Simulation summary

At the r2SCAN+rVV10 level, a self-trapped hole in monoclinic SF6 shows a trapping energy of 1.01 eV, a level above valence band of 3.20 eV, a distortion energy of 2.19 eV and a hopping barrier of 0.14 eV.

At the r2SCAN+U level, Cr(PO4)F (C2/c) (temp. 600 K) shows a cubic forces at classical thermal displacements percent of harmonic of 22, a four phonon percent of heat carrying phonons scattering of 24 and a tunnelling percent of conductivity of 16.

At the r2SCAN+rVV10 level, CsYGeCl6 (P312) shows an energy above hull of 63 meV/atom, a cohesive energy of 3.93 eV/atom and a density of 2.70 g/cm³.

According to r2SCAN+rVV10, Bi2AsP (R3m) has a width of hyperbolic range of 0.00 eV and a mean interband ε2 from 800 to 2500 nm of 10.

At the DFT (r2SCAN) level, CsNa2F3 (Immm) shows a shear modulus of 18 GPa and a Young's modulus of 46 GPa.

At the r2SCAN with HSE06 band edges level, a Hf2Ga contact to GaP(100) (remark: this method failed its lab check) shows an electron barrier of 0.95 eV and a hole barrier of 1.28 eV.

According to r2SCAN+U, Li4NiWO6 (C2) has an electron density of states mass of 3.0 m_e, an effective density of conduction states at 300 K of 1.3e+20 per cm³, a distance to the next conduction band of its spin of 0.18 eV, a distance to the conduction bottom of the other spin of 0.05 eV, a hole mass of 2.9 m_e and a hole density of states mass of 2.5 m_e.

According to DFT (r2SCAN), MnNiPdAu (I-4m2) has a quadrupole coupling size (Ni) of 9.14 MHz, a highest NQR line (Ni) of 4.57 MHz, a field gradient Vzz (Pd) of 2.42 ×10²¹ V/m², a field gradient's asymmetry (Pd) of 0.00, a quadrupole coupling size (Pd) of 38.6 MHz and a highest NQR line (Pd) of 11.6 MHz.